CuIn4AlSe8 (#111)
functional: r2SCAN+rVV10
mean Bader charge on copper atoms: 0.40 e
mean Bader charge on indium atoms: 1.11 e
mean Bader charge on aluminum atoms: 2.21 e
mean Bader charge on selenium atoms: -0.88 e

ScCoIr2B2 (#65)
functional: r²SCAN
mean Bader charge on scandium atoms: 1.68 e
mean Bader charge on cobalt atoms: -0.04 e
mean Bader charge on iridium atoms: -0.77 e
mean Bader charge on boron atoms: -0.05 e

V6Ga7 (Cm)
functional: r²SCAN
mean Bader charge on vanadium atoms: 0.50 e
mean Bader charge on gallium atoms: -0.43 e

Co3PdSb8 (#10)
functional: r²SCAN
mean Bader charge on cobalt atoms: -0.24 e
mean Bader charge on palladium atoms: -0.53 e
mean Bader charge on antimony atoms: 0.16 e

Ba2SrTc2N6 (#12)
functional: r²SCAN
mean Bader charge on barium atoms: 1.54 e
mean Bader charge on strontium atoms: 1.58 e
mean Bader charge on technetium atoms: 1.51 e
mean Bader charge on nitrogen atoms: -1.28 e

Rb2TlPa3Se8 (#8)
functional: r2SCAN+rVV10
mean Bader charge on rubidium atoms: 0.82 e
mean Bader charge on thallium atoms: 0.53 e
mean Bader charge on protactinium atoms: 2.13 e
mean Bader charge on selenium atoms: -1.07 e

MgCoTeO6 (P312)
functional: r2SCAN+U
mean Bader charge on magnesium atoms: 1.79 e
mean Bader charge on cobalt atoms: 1.71 e
mean Bader charge on tellurium atoms: 3.44 e
mean Bader charge on oxygen atoms: -1.16 e

Pd4AgAu (#65)
functional: r²SCAN
mean Bader charge on palladium atoms: -0.01 e
mean Bader charge on silver atoms: 0.23 e
mean Bader charge on gold atoms: -0.19 e

FeZn5 (Cmmm)
functional: r²SCAN
mean Bader charge on iron atoms: 0.11 e
mean Bader charge on zinc atoms: -0.02 e

HfZrS4 (C2/m)
functional: r2SCAN+rVV10
mean Bader charge on hafnium atoms: 2.24 e
mean Bader charge on zirconium atoms: 2.20 e
mean Bader charge on sulfur atoms: -1.11 e

FrSbCl4 (#12)
functional: r2SCAN+rVV10
mean Bader charge on francium atoms: 0.89 e
mean Bader charge on antimony atoms: 1.70 e
mean Bader charge on chlorine atoms: -0.65 e

Zr2NbPt (#123)
functional: r²SCAN
mean Bader charge on zirconium atoms: 1.18 e
mean Bader charge on niobium atoms: -0.58 e
mean Bader charge on platinum atoms: -1.78 e